{"compound": "KIn3Sb2Te2", "space_group": "P-4m2", "method": "r2SCAN", "unit cell volume [Å³]": 318.0, "number of atoms in the cell": 8}
{"compound": "PbTiCSn", "space_group": "P3m1", "method": "rev-vdW-DF2", "unit cell volume (Z = 3) [Å³]": 256.6}
{"compound": "GaAlP2", "space_group": "R3m", "method": "PBE+D3(BJ)", "unit cell volume (hexagonal axes, 12 atoms) [Å³]": 243.5}
{"compound": "MgLaCu2", "space_group": "P63/mmc", "method": "PET-OMat-S (machine-learned potential)", "unit cell volume (Z = 2) [Å³]": 166.0}
{"compound": "InGaS2", "space_group": "R3m", "method": "PET-MAD-S 1.6+D3(BJ) (machine-learned potential)", "unit cell volume (hexagonal axes) [Å³]": 284.4, "number of formula units Z": 3}
{"compound": "FeCoNi2", "space_group": "P4/mmm", "method": "EAM (force field)", "unit cell volume (4 atoms) [Å³]": 44.59}
{"compound": "antifluorite magnesium germanide", "method": "r2SCAN+rVV10", "unit cell volume (12 atoms) [Å³]": 254.9}
{"compound": "AgAuLiPO4", "space_group": "I-4", "method": "PBEsol", "unit cell volume (Z = 2) [Å³]": 195.0, "volume per atom [Å³]": 12.19}